O6 Pb2 Ti1 Zr1 (space group P4mm) by at 1064 nm, r2SCAN carried to HSE06's gap by Miller's rule -> maximum second-order NLO coefficient d with the second harmonic co-polarized with the 1064 nm pump 12.23 pm/V, powder SHG coefficient at 1064 nm 10.40 pm/V, nonlinear optical figure of merit d²/n³ for phase matching at 1064 nm 0.00 pm²/V², d_eff (1064 nm, best phase-matching direction) 0.00 pm/V